DFT results

Calculations on PaOI2 (space group R3m) with r2SCAN+rVV10 yield an energy above hull (E_hull) of 0.0 meV/atom, a cohesive energy per atom of 5.37 eV/atom, a volumetric mass density of 7.67 g/cm3 and a ΔEf with SOC of -2.219 eV/atom.
With r2SCAN+rVV10, we obtain for LaMnInTe3 (space group Pnma) an energy above hull (E_hull) of 79 meV/atom, a cohesive energy per atom of 3.97 eV/atom, a volumetric mass density of 5.98 g/cm3 and a ΔEf with SOC of -0.988 eV/atom.
With r2SCAN, we obtain for LaSc(AsO4)2 (space group P-3m1) an energy above hull (E_hull) of 85 meV/atom, a cohesive energy per atom of 5.49 eV/atom and a volumetric mass density of 4.36 g/cm3.
With r2SCAN+U, we obtain for Ba2CaPuO6 (space group C2/m) an energy above hull (E_hull) of 0.0 meV/atom and a volumetric mass density of 6.75 g/cm3.
Calculations on KYbO2 (space group P6_3/mmc) with r2SCAN yield an energy above hull (E_hull) of 0.0 meV/atom, a cohesive energy per atom of 4.91 eV/atom, a volumetric mass density of 6.60 g/cm3 and a ΔEf with SOC of -2.803 eV/atom. In experiments on KYbO2 (α-NaFeO2 type, R-3m), the density is 6.61 g/cm³ (X-ray density).
With r2SCAN+U, we obtain for InCr(BF4)2 (space group C2/m) an energy above hull (E_hull) of 102 meV/atom and a volumetric mass density of 3.18 g/cm3.
With r2SCAN, we obtain for Co3IrSb12 (space group R-3) an energy above hull (E_hull) of 6 meV/atom, a cohesive energy per atom of 3.44 eV/atom, a volumetric mass density of 7.99 g/cm3 and a ΔEf with SOC of -0.196 eV/atom.
With r2SCAN+rVV10, we obtain for Gd2TeS2 (space group P-3m1) an energy above hull (E_hull) of 2 meV/atom, a cohesive energy per atom of 5.59 eV/atom, a volumetric mass density of 6.25 g/cm3 and a ΔEf with SOC of -2.138 eV/atom.